Calculated properties

Within Boltzmann equation in the hybrid HSE06, Sr₂CuAs₂O₈ [C2/m, No. 12] (temperature: 300) (remark: without scattering by spins) is found to have a mean lattice thermal conductivity at 300 K by the Boltzmann equation in HSE06 of 7.69 W/(m K), a lattice thermal conductivity in its worst direction at 300 K by the Boltzmann equation in HSE06 of 5.66 W/(m K) and a ratio of the best direction's lattice thermal conductivity to the worst's at 300 K by the Boltzmann equation in HSE06 of 1.58.
Within HSE06+SOC, hole transport in Rb₂PtTe₂ [Immm, No. 71] is found to have a highest power factor over relaxation time (300 K) of 15 ×10¹⁰ W/(m K² s), a highest power factor over relaxation time (600 K) of 42 ×10¹⁰ W/(m K² s) and a highest power factor over relaxation time (900 K) of 63 ×10¹⁰ W/(m K² s).
Within HSE06, ZnBeGe₂N₄ [I4̄, No. 82] is found to have a calculated least direct gap of 3.83 eV and a calculated band gap with spin-orbit coupling of 3.83 eV.
Within r2SCAN+rVV10, CsErTa6Cl18 [P-31c] is found to have a mean Bader basin volume (Cs) of 39.9 Å³, a mean Bader basin volume (Er) of 14.5 Å³, a mean Bader basin volume (Ta) of 13.7 Å³ and a mean Bader basin volume (Cl) of 26.8 Å³.